Within rev-vdW-DF2, InGa2AlP4 [R3m] (remark: doubtful: it includes the strain energy of another functional's geometry) is found to have a ΔEf of -0.40 eV atom⁻¹.
Within GW (G0W0@r2SCAN), RbLiS [P4/nmm] is found to have a theoretical lowest direct bandgap of 4.89 eV, a QP renormalization factor Z_VBM of 0.78, a quasiparticle residue at the bottom of the conduction band of 0.84, a theoretical band-gap energy (incl. SOC) of 4.80 eV and a theoretical direct band gap with SOC of 4.86 eV.
Within PBE0, the phosphorus–phosphorus complex (P_Si–P_Si) in zircon (ZrSiO4) (remark: some electrons of P_Si–P_Si(-4) may be the host's own; P_Si–P_Si(-4) may not be converged; some electrons of P_Si(-3) may be the host's own) is found to have a binding energy (P_Si[3-] + P_Si[-] -> (P_Si-P_Si)[4-], energy released on pairing) of -0.02 eV.
La2YAu3 [Cmmm] was studied in r²SCAN, where its lightness in the CIE L*a*b* color space equals 80, its a* equals -6, its yellowness (b*) equals 9 and its CIELAB chroma C* equals 10.
Ti2NbZn3 [P4/mmm] was studied in SevenNet-0 (machine-learned potential), where its lowest optical-branch frequency at the BZ center (negative for an imaginary mode) equals 87.64 1/cm.
La3NiGa [C2/m] was studied in r²SCAN, where its spectral extent of optical hyperbolicity equals 0.00 eV and its average interband contribution to Im(ε) in the 800–2500 nm range equals 46.
Within HSE, YBiCl6 [C2] is found to have a theoretical single-layer band gap of 5.25 eV.
RbCu2(CN)3·H2O [P2_1/c] was studied in r2SCAN+rVV10 shifted to the HSE06 gap, where its long-wavelength refractive index equals 1.81, its high-frequency relative permittivity equals 3.26, its refractive index at a wavelength of 589 nm equals 1.86, its birefringence in the long-wavelength limit equals 0.224, its birefringence value (Δn) at λ = 589 nm equals 0.243 and its Vd equals 19.
Within r2SCAN+rVV10, Ba2Au2P [C2/m] is found to have a theoretical energy gap of 0.00 eV.
Within r2SCAN+U, Tl2PbNiO6 [C2] is found to have a mean atomic volume of 12.9 Å³ per atom.
TlAg2CeBr6 [R3] was studied in r2SCAN+U, where its average QTAIM charge of Tl equals 0.72 e, its average QTAIM charge of Ag equals 0.54 e, its average QTAIM charge of Ce equals 2.00 e and its average QTAIM charge of Br equals -0.63 e.
Within PBEsol + SOC, ScIr3B [Pm-3m] is found to have a Drude plasma frequency of 4.0 eV, a vF,rms of 0.44 ×10⁶ m/s, a N_↑(EF) + N_↓(EF) of 0.44 per eV per atom, an EPC constant λ of 0.37, a transport e-ph coupling strength (λtr) of 0.39 and a phonon energy ħω where cumulative λtr(ω) reaches λtr/2 of 12 meV.